optPBE-vdW predicts that Al2 Ba1 In6 [#123] has a unit-cell volume (Z = 1) of 253.8 Å³.

MACE-MPA-0 (machine-learned potential) gives B4 Fe3 Mn1 [#8] a unit-cell volume (16 atoms) of 124.5 Å³ and a volume per atom of 7.782 Å³.

r2SCAN+rVV10 predicts that Ba10V6O25 [P-6] has a unit-cell volume (41 atoms) of 736.8 Å³ and a volume per atom of 17.97 Å³.

PET-OMat-S (machine-learned potential) gives C1 Ga2 O1 [#115] a unit-cell volume of 50.19 Å³, a number of formula units Z of 1 and a volume per atom of 12.55 Å³.

r2SCAN meta-GGA predicts that Au1 Ga2 Mg5 [#55] has a unit-cell volume (16 atoms) of 308.2 Å³.

r2SCAN+rVV10 gives Ce3 Na3 S8 U1 [#166] a unit-cell volume (hexagonal axes) of 1162 Å³ and a number of atoms in the cell of 45.

r2SCAN meta-GGA gives Ge1 O4 Pd1 [#65] a unit-cell volume (12 atoms) of 119.6 Å³.

DFT (PBE) gives Ni1 Ru1 [#129] a unit-cell volume (Z = 2) of 49.76 Å³.

DFT (PBEsol) predicts that C5 Hf4 Ta1 [#87] has a unit-cell volume of 238.4 Å³ and a number of atoms in the cell of 20.

MACE-MPA-0 (machine-learned potential) gives Cd2Zn3S3Se2 [R-3m] a unit-cell volume (hexagonal axes) of 581.2 Å³ and a number of formula units Z of 3.

rVV10 predicts that Ge2 In2 O5 [#164] has a unit-cell volume of 125.6 Å³, a number of formula units Z of 1 and a volume per atom of 13.96 Å³.

r2SCAN meta-GGA predicts that Pt1 Zn3 [#221] has a unit-cell volume (4 atoms) of 55.88 Å³.

PET-MAD-S 1.6 (machine-learned potential) predicts that SrSiN2 [P4/nmm] has a unit-cell volume of 100.5 Å³, a number of formula units Z of 2 and a volume per atom of 12.56 Å³.

r2SCAN+U gives eldfellite-type NaV(SO4)2 a unit-cell volume (Z = 2) of 295.9 Å³.

revPBE+D3 predicts that Ba4 O10 Ru3 [#64] has a unit-cell volume (68 atoms) of 1004 Å³.

r2SCAN meta-GGA gives Ge1 O8 Si1 Sn2 [#47] a unit-cell volume of 125.2 Å³ and a number of formula units Z of 1.

AM05 predicts that Ba1 Ni1 Sn3 [#107] has a unit-cell volume (10 atoms) of 248.3 Å³.

HSE06 hybrid DFT predicts that B2 Co3 V1 [#191] has a unit-cell volume (Z = 1) of 54.91 Å³ and a volume per atom of 9.151 Å³.

r2SCAN+rVV10 gives As2 B1 In4 P1 Sb2 [#8] a unit-cell volume of 529.3 Å³, a number of formula units Z of 2 and a volume per atom of 26.47 Å³.

PET-MAD-S 1.6 (machine-learned potential) gives Ge1 Si3 Ta1 Ti1 [#5] a unit-cell volume (12 atoms) of 174.2 Å³.

PBE0-1/3 predicts that In3 Mn1 Sr1 [#221] has a unit-cell volume (5 atoms) of 143.3 Å³ and a volume per atom of 28.65 Å³.

PET-OMat-S (machine-learned potential) gives CdMg2Se3 [P-3m1] a unit-cell volume of 131.4 Å³ and a number of formula units Z of 1.

DFT (PBEsol) gives Al1 Ga2 In3 N6 [#157] a unit-cell volume (12 atoms) of 158.7 Å³.

r2SCAN+rVV10 gives F4 Hg1 Mg1 [#36] a unit-cell volume of 296.4 Å³ and a number of formula units Z of 4.